First-principles data

When Ca2MgIn2As2Te2 in P63/mmc is calculated with r²SCAN+rVV10, the conventional cell volume (18 atoms) is 494.5 Å³.